We ran r2SCAN meta-GGA on a neutral Ge-on-Si antisite (GeSi) (site 2 of 2) in ordered Sn0.5Si1.5GeC in Fmm2, orthorhombic (cell size N_atoms = 32) (remark: doubtful: the cells may differ in a second way, such as a distortion that only some of them made, so their differences needn't come from the stated change) and found that its greatest distance moved by any host atom is 0.320 Å.